DFT results

With r2SCAN+U, we obtain for KPbCr2F9 [No. 62] a chromium 3d occupation number per atom of 3.9, a Cr 3d-band center vs. VBM (occupied states) of -2.05 eV, a fluorine 2p occupation number per atom of 5.6 and a F 2p-band center vs. VBM (occupied states) of -3.60 eV.
With r2SCAN+rVV10, we obtain for Li3Mg5GeBi3 [No. 160] a bismuth 6p occupation number per atom of 5.0 and a Bi 6p-band center vs. VBM (occupied states) of -2.12 eV.